Simulation summary

BPSi2 [I-42d] was studied in PBEsol+D3, where its volume of the conventional unit cell (16 atoms) equals 244.0 Å³ and its volume per atom equals 15.25 Å³.
Within r²SCAN+rVV10, DyInO3 [P63cm] is found to have a conventional cell volume of 416.1 Å³, a number of atoms in the cell of 30 and a volume per atom of 13.87 Å³.
Within r2SCAN meta-GGA, La4RhPtAu2 [P2/m] is found to have a unit-cell volume (Z = 1) of 225.3 Å³.
Within r2SCAN meta-GGA, α-Ge3N4 is found to have a conventional cell volume of 349.7 Å³, a number of atoms in the cell of 28 and a volume per atom of 12.49 Å³.
Within PET-MAD-S 1.6 (machine-learned potential), AgHfScTe4 [Imma] is found to have a unit cell volume (28 atoms) of 867.8 Å³.
Cr2N [P-31m] was studied in r2SCAN meta-GGA, where its cell volume V equals 93.87 Å³ and its number of atoms in the cell equals 9.
CsCl-type MnV was studied in DFT (PBEsol), where its volume of the unit cell (2 atoms) equals 22.84 Å³.
Within r²SCAN+rVV10, Ca2RhSi [R3m] is found to have a cell volume V (hexagonal axes, Z = 3) of 329.4 Å³.
MgMn2O4 [I41/amd] was studied in r2SCAN meta-GGA, where its volume of the conventional unit cell (Z = 4) equals 303.8 Å³.
Within PET-MAD-S 1.6 (machine-learned potential), GeBi2Te4 [I-4m2] is found to have a volume of the conventional unit cell (Z = 2) of 471.7 Å³ and a volume per atom of 33.69 Å³.
Within DFT (PBEsol), Ba2RhH5 [I4mm] is found to have a conventional cell volume (16 atoms) of 251.1 Å³.
BeMgSi [P6_3/mmc] was studied in DFT (PBEsol), where its unit cell volume equals 91.62 Å³ and its number of formula units Z equals 2.
V4GaGeC2 [P-6m2] was studied in r²SCAN-L, where its unit cell volume (8 atoms) equals 94.92 Å³ and its volume per atom equals 11.87 Å³.
Within r2SCAN meta-GGA, Mg2Na2O3 [P2_1/c] is found to have a unit cell volume (Z = 2) of 179.8 Å³.
B2 RuAl [Pm-3m] was studied in DFT (PBE), where its cell volume equals 27.09 Å³, its number of atoms in the cell equals 2 and its volume per atom equals 13.54 Å³.
Pt was studied in revPBE+D3, where its unit cell volume equals 59.60 Å³, its number of atoms in the cell equals 4 and its volume per atom equals 14.90 Å³.
Within r2SCAN meta-GGA, Hf2InZn [I4/mmm] is found to have a unit cell volume of 156.7 Å³ and a number of formula units Z of 2.
Li5MoO5 [C2/m] was studied in r2SCAN meta-GGA, where its cell volume (Z = 2) equals 206.6 Å³ and its volume per atom equals 9.390 Å³.
Within PET-OMat-S (machine-learned potential), C2Cr3HfN2 [C2/m] is found to have a unit cell volume of 152.5 Å³ and a number of formula units Z of 2.
Ru4VZr5 [P4/mmm] was studied in r2SCAN meta-GGA, where its conventional cell volume (Z = 1) equals 176.9 Å³ and its volume per atom equals 17.69 Å³.
Within HSE06 hybrid DFT, N4Nb4O12TiZr3 [P1] is found to have a cell volume of 261.8 Å³ and a number of formula units Z of 1.
InPaI6 [C2/m] was studied in r²SCAN+rVV10, where its unit cell volume equals 723.0 Å³, its number of atoms in the cell equals 16 and its volume per atom equals 45.19 Å³.
Within DFT (PBEsol), sphalerite-type CdSe is found to have a unit-cell volume of 225.7 Å³, a number of atoms in the cell of 8 and a volume per atom of 28.21 Å³.
Within r2SCAN meta-GGA, Au2Cs4PSb [Amm2] is found to have a unit cell volume of 624.6 Å³ and a number of formula units Z of 2.
Within HSE06 hybrid DFT, Cu3Fr3Sb2 [R-3m] is found to have a volume of the conventional unit cell (hexagonal axes) of 900.1 Å³ and a number of atoms in the cell of 24.
AuPd [Imm2] was studied in SevenNet-l3i5 (machine-learned potential), where its volume of the unit cell (16 atoms) equals 267.6 Å³.
CSi [Cm] was studied in PET-MAD-S 1.6 (machine-learned potential), where its volume of the unit cell (Z = 10) equals 211.7 Å³.
Within DFT (PBEsol), AgCuO4Y2 [P-6m2] is found to have a volume of the unit cell (8 atoms) of 124.8 Å³.
Hg2Mg3O5 [I4/mmm] was studied in r2SCAN meta-GGA, where its cell volume equals 237.3 Å³ and its number of formula units Z equals 2.
Within MACE-MPA-0 (machine-learned potential), AgAlSiTe4 [I-4] is found to have a volume of the unit cell (14 atoms) of 448.8 Å³.
InPd2Sn [Pmmn] was studied in r2SCAN meta-GGA, where its unit cell volume equals 161.4 Å³, its number of atoms in the cell equals 8 and its volume per atom equals 20.17 Å³.
LaSi2 [P6/mmm] was studied in r2SCAN meta-GGA, where its volume of the unit cell equals 65.10 Å³ and its number of atoms in the cell equals 3.